DFT results

r2SCAN with HSE06's shift predicts that amorphous Hf47Al40La13 oxide (remark: a learned potential made the glass) has a calculated Tauc gap of 5.68 eV and a refractive index at 633 nm of 1.939.

r2SCAN with HSE06's shift predicts that a-HfO2–Ta2O5–ZrO2 (74.3 mol% HfO2, 14.3 mol% Ta2O5, 11.4 mol% ZrO2) (remark: a learned potential made the glass) has a calculated Tauc gap of 4.87 eV and a refractive index at 633 nm of 2.136.

r2SCAN with HSE06's shift predicts that a-Ta2O5-BaO (molar ratio 90.5:9.5) (remark: a learned potential made the glass) has a calculated Tauc gap of 4.593 eV and a refractive index at 633 nm of 2.079.

r2SCAN with HSE06's shift gives a-Ge36Sb32Te32 (remark: a learned potential made the glass; this method failed a lab check: Tauc gap, between like materials) a calculated Tauc gap of 0.239 eV.

r2SCAN with HSE06's shift gives a-ZrO2-Y2O3 (molar ratio 86.4:13.6) (remark: a learned potential made the glass) a calculated Tauc gap of 5.190 eV and a refractive index at 633 nm of 2.122.